According to PET-OMat-S (machine-learned potential), manganese telluride (MnTe) in P6₃/mmc, hexagonal (remark: not the ground state) has a unit-cell volume of 93.02 Å³ and a number of formula units Z of 2.
At the DFT (LDA) level, zinc-blende SiGe shows a unit cell volume of 164.7 Å³ and a number of formula units Z of 4.